DFT results

Within OFR2, PbMg3SSe3 in Pmm2, No. 25 is found to have a unit cell volume of 218.5 Å³, a number of atoms in the cell of 8 and a volume per atom of 27.31 Å³.
Ti3Al in P63/mmc was studied in PBEsol, where its unit cell volume equals 129.1 Å³ and its number of formula units Z equals 2.
Within HSE06, Mg2Ni3As in R-3m, No. 166 is found to have a unit cell volume (hexagonal axes, 18 atoms) of 242.8 Å³ and a volume per atom of 13.49 Å³.
Within rev-vdW-DF2, ordered LiAlSe1.5Te0.5 in Pm, No. 6 is found to have a unit cell volume (8 atoms) of 181.3 Å³.
ordered Zr0.5Hf0.5Se2 in P4/mmm, No. 123 was studied in SevenNet-0 (machine-learned potential), where its unit cell volume equals 141.6 Å³ and its number of atoms in the cell equals 6.
NiRhO3 in R3c, No. 161 was studied in r²SCAN, where its unit cell volume (hexagonal axes) equals 294.0 Å³ and its number of formula units Z equals 6.
ZrV2C in Cmcm, No. 63 was studied in optB88-vdW, where its unit cell volume equals 206.1 Å³ and its number of atoms in the cell equals 16.
Au2ClBr in P3m1, No. 156 was studied in PET-OMat-S (machine-learned potential), where its unit cell volume equals 330.9 Å³ and its number of formula units Z equals 3.
Within r²SCAN, Hf3Rh4In in C2/m, No. 12 is found to have a unit cell volume of 273.5 Å³ and a number of formula units Z of 2.
ordered Mg0.5Zn0.5O in R-3m, No. 166 was studied in LDA, where its unit cell volume (hexagonal axes, 12 atoms) equals 110.7 Å³ and its volume per atom equals 9.222 Å³.
CsNa2AsSe4 in I-42m, No. 121 was studied in HSE06, where its unit cell volume equals 522.3 Å³ and its number of formula units Z equals 2.
Within HSE06, scheelite-type ScVO4 is found to have a unit cell volume of 249.1 Å³, a number of atoms in the cell of 24 and a volume per atom of 10.38 Å³.
Zn2InAs2 in I4/mmm was studied in LDA, where its unit cell volume equals 199.1 Å³, its number of atoms in the cell equals 10 and its volume per atom equals 19.91 Å³.
Within r²SCAN, Sr5GeAs2 in Pnma, No. 62 is found to have a unit cell volume (Z = 4) of 1089 Å³.
Within PBEsol, ZnAl2Se3S in Cm, No. 8 is found to have a unit cell volume (14 atoms) of 315.7 Å³.
Within PET-OMat-S (machine-learned potential), Sc4InN5 in R-3m is found to have a unit cell volume (hexagonal axes) of 354.8 Å³ and a number of formula units Z of 3.